DFT results

Within OFR2, fcc platinum is found to have an average DOS within approximately ±0.4 eV of the Fermi level of 1.532 states/eV per atom.
WPt in Pmma was studied in DFT (LDA), where its average DOS within approximately ±0.4 eV of the Fermi level equals 0.627 states/eV per atom.
Ti3GeN in Cmcm was studied in r2SCAN+rVV10, where its average DOS within approximately ±0.4 eV of the Fermi level equals 0.512 states/eV per atom.
AgRhLa<sub>2</sub>Mg<sub>4</sub> in Amm2, #38 was studied in DFT-HSE06, where its average DOS within approximately ±0.4 eV of the Fermi level equals 0.480 states/eV per atom.
Ti<sub>3</sub>Hf<sub>2</sub>Ge<sub>4</sub> in P2<sub>1</sub>/c, #14 was studied in DFT-r2SCAN, where its average DOS within approximately ±0.4 eV of the Fermi level equals 0.572 states/eV per atom.
Within DFT-HSE06, Li substituting for Au in Au2Cu13 in P-1 (1 in 4) is found to have an average DOS within approximately ±0.4 eV of the Fermi level of 0.235 states/eV per atom.
Au on the Pd site (AuPd) in Pd<sub>12</sub>W in Im-3, #204 (1 in 24) was studied in DFT-r2SCAN, where its average DOS within approximately ±0.4 eV of the Fermi level equals 0.975 states/eV per atom.
iridium oxide (IrO<sub>2</sub>) in Pa-3, #205 was studied in optB86b-vdW, where its average DOS within approximately ±0.4 eV of the Fermi level equals 0.631 states/eV per atom.
A neutral Ge-on-Mg antisite (GeMg) in CoRuMgGe in F-43m, #216 (32-atom cell) was studied in HISS, where its average DOS within approximately ±0.4 eV of the Fermi level equals 0.191 states/eV per atom.
Ni<sub>4</sub>Cr in I4/m, #87 was studied in DFT (LDA), where its average DOS within approximately ±0.4 eV of the Fermi level equals 1.348 states/eV per atom.
Within AM05, MnFeSi4 in P4/mmm is found to have an average DOS within approximately ±0.4 eV of the Fermi level of 0.565 states/eV per atom, an electron spin polarization in an energy window around E<sub>F</sub> of -4.72 % and a highest spin moment of any atom of 0.171 μB.
Within DFT (LDA), V<sub>3</sub>TiO<sub>8</sub> in P1, #1 is found to have an average DOS within approximately ±0.4 eV of the Fermi level of 0.447 states/eV per atom, an electron spin polarization in an energy window around E<sub>F</sub> of 78.04 % and a highest spin moment of any atom of 1.117 μB.
Within HSE06+D3(BJ), Bi on the Te site (BiTe) in zirconium ditelluride (ZrTe<sub>2</sub>) in C2/m, #12 (1 in 24) is found to have an average DOS within approximately ±0.4 eV of the Fermi level of 0.249 states/eV per atom.
Nb2Cr3Fe in R-3m was studied in DFT-r2SCAN, where its average DOS within approximately ±0.4 eV of the Fermi level equals 0.799 states/eV per atom, its electron spin polarization in an energy window around E<sub>F</sub> equals 22.11 % and its highest spin moment of any atom equals 2.502 μB.
Within DFT-HSE06, Ta2NiAl3 in P63/mmc is found to have an average DOS within approximately ±0.4 eV of the Fermi level of 0.295 states/eV per atom.
AlFe<sub>2</sub>Hf in Fm-3m, #225 was studied in DFT-r2SCAN, where its average DOS within approximately ±0.4 eV of the Fermi level equals 0.880 states/eV per atom, its electron spin polarization in an energy window around E<sub>F</sub> equals -77.08 % and its highest spin moment of any atom equals 0.611 μB.